Computed values

crystal & space group & method & remark & formation energy [eV/atom] \\
\hline
monoclinic sodium nickel oxide & - & hybrid DFT (HSE06) & - & -1.35 \\
Au3CuInBi & P3m1 & TM & doubtful: it includes the strain energy of another functional's geometry & 0.02 \\
tetragonal YLa2O4Cl & P4/mmm & hybrid DFT (HSE06) & - & -3.40 \\
trigonal Fe2UO6 & P-31m & r2SCAN+U & - & -2.40 \\
tetragonal HfCu5Al4 & P4/mmm & DFT (r2SCAN) & - & -0.21 \\
Sc5RhAu4 & P4/mmm & SCAN+rVV10 & - & -1.09 \\
tetragonal MgTaCo6 & P4/mmm & BLYP & - & -0.06 \\
Y2Fe3Co & R-3m & DFT (r2SCAN) & - & -0.05 \\
Sc4CuAg2Al & R-3m & DFT (r2SCAN) & - & -0.31 \\
monoclinic YB5O9 (yttrium pentaborate) & P21/c & DFT (r2SCAN) & - & -2.83 \\
cubic CaEuFeNbO6 & F-43m & r2SCAN+U & - & -2.88 \\
MgMoN2 & P63mc & DFT (LDA) & - & -0.95 \\
rhombohedral Y2Rh3Al & R-3m & DFT (r2SCAN) & - & -0.95 \\
tetragonal TaNb2Sb & P42/mmc & DFT (r2SCAN) & - & -0.30 \\
rhombohedral Sr3Zn2As2Se2 & R-3m & r2SCAN+rVV10 & - & -1.50 \\
LuRuSi3 & I4mm & DFT (r2SCAN) & - & -0.61 \\
monoclinic Cu4HfO4 & P21/c & DFT (r2SCAN) & - & -1.55 \\
tetragonal RbMg4P2As & P4/mmm & MS1 & - & -0.72 \\
BaRh2Ge2 & I4/mmm & DFT (r2SCAN) & - & -0.82 \\
cubic MnRh3S4 & P-43m & DFT (r2SCAN) & - & -0.43 \\
rhombohedral Pb3ZnS2Se2 & R3m & PET-MAD-S 1.6 (machine-learned potential) & - & -0.63 \\
monoclinic Hf2SbTe2 & P21/m & r2SCAN+rVV10 & - & -0.81 \\
orthorhombic Sc2Rh3Au3 & Pmmm & r2SCAN+rVV10 & - & -0.70 \\
rhombohedral Ta2Ni3Ir & R-3m & DFT (LDA) & - & -0.36 \\